- BeTiP in P4/nmm: r2SCAN meta-GGA volume of the conventional unit cell 72.54 Å³, number of atoms in the cell 6
- Rh2TmGe2 in I4/mmm: r2SCAN meta-GGA unit cell volume 170.7 Å³, number of atoms in the cell 10
- BaSr in P63/mmc: GGA-PBEsol unit cell volume 220.2 Å³, number of formula units Z 2
- HfTe in I41md: r2SCAN+rVV10 cell volume V (Z = 4) 185.8 Å³
- In4Sb3P in P-43m: GGA-PBE unit-cell volume 270.1 Å³, number of formula units Z 1, volume per atom 33.76 Å³
- Ag2PdO2 in Immm: rSCAN cell volume V (10 atoms) 135.8 Å³
- Pd2CaSiAs in I4mm: DFT-LDA cell volume V 171.9 Å³, number of formula units Z 2
- YLa2F3At6 in Cm: PET-MAD-S 1.6+D3(BJ) (machine-learned potential) volume of the conventional unit cell 753.4 Å³, number of atoms in the cell 24, volume per atom 31.39 Å³